Compound	Symmetry	Method	Result
magnesium germanium nitride	P3m1	r²SCAN	conventional cell volume 47.75 Å³; number of formula units Z 1; volume per atom 11.94 Å³
SrCaMg₂O₈	P1̄	MACE-MPA-0 (machine-learned potential)	unit cell volume 144.1 Å³; number of formula units Z 1
YZn10Al2	Fmmm	r²SCAN	cell volume 805.5 Å³; number of atoms in the cell 52
Ba₈Mn₁₃Pd₃O₄₀	P2/m	r²SCAN+U	unit cell volume (64 atoms) 832.0 Å³; volume per atom 13.00 Å³